Computed values

Mn8Cr in I4/mmm by PET-OMat-S (machine-learned potential) (remark: without LO-TO splitting) -> highest Γ-point phonon frequency 257 cm-1
Ba2Cu2IrO6 in C2/m, monoclinic by r2SCAN+U -> formation energy -1.67 eV atom⁻¹
Cd7ZnTe8 in F-43m, interstitial Te, in the growth that favours it most by r2SCAN+rVV10 with HSE06 band edges -> formation energy with the Fermi level at midgap 1.51 eV
Ba4Ag3Zn in Pmm2, orthorhombic by DFT-r2SCAN -> stiffness coefficient c44 11.3 GPa, stiffness coefficient c55 11.1 GPa, stiffness coefficient c66 9.9 GPa
Mg8Zn3Ga2 in Cmmm by DFT-r2SCAN -> real permittivity ε′ at 633 nm -7.5, absorptive part ε2 of the complex permittivity for 633 nm light 28
TmCoSi2 in Cmcm, orthorhombic by DFT-r2SCAN -> stiffness coefficient c11 202 GPa, stiffness coefficient c12 93.7 GPa, stiffness coefficient c13 74.0 GPa, stiffness coefficient c22 230 GPa, stiffness coefficient c23 127 GPa, stiffness coefficient c33 238 GPa
selenium(10-10) [P3121] on magnesium germanium phosphide (110) [I-42d] by r2SCAN+rVV10 -> ideal work of separation 0.48 J/m², minimum interfacial distance 2.22 angstrom, dipole-induced potential shift at the interface 0.13 eV
BaErAgS3 in C2/m, monoclinic, neutral v_{S}, Wyckoff 2d, x = 0, y = 0.5, z = 0.5, sulfur-rich growth conditions by DFT-r2SCAN -> energy of formation with atoms fixed at their unrelaxed positions 3.91 eV, change in total magnetic moment excluding 4f moments 0.0 μ_B
CoAlTeO6 in C2/c, monoclinic by r2SCAN+U -> average partial charge on cobalt by Bader partitioning 1.84 e, average partial charge on aluminum by Bader partitioning 2.59 e, average partial charge on tellurium by Bader partitioning 3.45 e, average partial charge on oxygen by Bader partitioning -1.31 e
PbC12N4H10Cl2 in P-1, triclinic, free holes by HSE06+SOC -> thermopower S with 1e+18 carriers/cm³ at 900 K 746 μV K⁻¹, thermopower S with 1e+19 carriers/cm³ at 900 K 547 μV K⁻¹, thermopower S with 1e+20 carriers/cm³ at 900 K 348 μV K⁻¹, thermopower S with 1e+21 carriers/cm³ at 900 K 140 μV K⁻¹
Ni(O2)2(SO4)2 in P-1, triclinic by r2SCAN+rVV10 -> average volume per atom 13.0 Å3/atom
D03 Cu3Al, (111) facet, terminated by Cu over Cu and Al and, on the other side, terminated by Cu over Al by DFT-r2SCAN -> mean surface energy γ 1.86 J/m², mean surface stress (fxx + fyy)/2 (tension positive) -0.3 N/m